Computed values

HSE06 gives MgSnN₂ (No. 122) a formation energy from the elements of -0.34 eV atom⁻¹.

r2SCAN+rVV10 gives SeO₂ (No. 61) a mass density of 4.38 g/cm^3 and an atomization energy per atom of 3.50 eV atom⁻¹. When SeO2 (selenolite, P42/mbc) is measured, the density is 4.162 g/cm³.

r2SCAN, static, by perturbation theory gives In₂AsP₃O₁₂ (No. 173) a powder-averaged static SHG coefficient of 0.36 pm/V and a maximum static SHG coefficient for parallel polarizations of 0.38 pm/V.

r2SCAN+rVV10 predicts that Na₂AuAs (No. 63) (remark: without LO-TO splitting) has a top zone-centre optical mode of 237 cm^-1.